Calculated properties

LDA predicts that Mg2Ga2S5 in P-3m1 has a unit cell volume (Z = 1) of 174.8 Å³.

LDA predicts that Pb2TeSe in Pmmm has a unit cell volume of 354.8 Å³, a number of formula units Z of 3 and a volume per atom of 29.57 Å³.

r2SCAN+U+rVV10 predicts that Na3Mn2AuO6 in C2/m has a unit cell volume (Z = 2) of 279.8 Å³.

MACE-MPA-0 (machine-learned potential) predicts that CsRbNa2Ti2O6 in Amm2 has a unit cell volume of 385.4 Å³ and a number of formula units Z of 2.

rev-vdW-DF2 gives Ge2SnSe2Te2 in C2/m a unit cell volume of 381.0 Å³, a number of atoms in the cell of 14 and a volume per atom of 27.21 Å³.

r²SCAN gives NiAuCuIn in F-43m a unit cell volume (Z = 4) of 236.2 Å³.

GFN1-xTB (tight binding) predicts that AlB3N4 in Imm2 (remark: doubtful: it relaxed to a cell whose proportions differ from the given one's by over 8%) has a unit cell volume (Z = 2) of 184.1 Å³ and a volume per atom of 11.51 Å³.

PBEsol gives Y2N in P6_3mc a unit cell volume of 122.1 Å³ and a number of formula units Z of 2.

rigid-ion Morse (force field) predicts that Mg2TiO4 in P4122 has a unit cell volume (28 atoms) of 307.5 Å³ and a volume per atom of 10.98 Å³.

r²SCAN gives Li2NiO2 in P-3m1 a unit cell volume (5 atoms) of 41.30 Å³.

PBE predicts that TiTaRuCo in P4mm has a unit cell volume of 58.61 Å³ and a number of atoms in the cell of 4.

PBE gives lanthanum yttrium oxide in P3m1 a unit cell volume of 76.31 Å³ and a number of formula units Z of 1.